DFT results

compound	symmetry	method	ΔHf [eV atom⁻¹]
Cd2Ru2O7	Fd-3m	r²SCAN	-1.21
BSSe2Y4	No. 119	r²SCAN	-1.72
MnFeCo6	Amm2	r²SCAN	-0.11
Ge2Sc3	No. 140	r²SCAN	-0.86